Calculated properties

[a photovoltaic cell's simulation (drift-diffusion, with HSE06's gap and AMSET on r2SCAN's bands)] Cu2SiSeS2 (Imm2): power conversion efficiency under 520 nm laser illumination = 26.1 %, PV cell fill factor under monochromatic laser light at 520 nm = 80 %, short-circuit responsivity under a 520 nm laser = 409 mA/W, open-circuit photovoltage under laser excitation at 520 nm = 0.80 V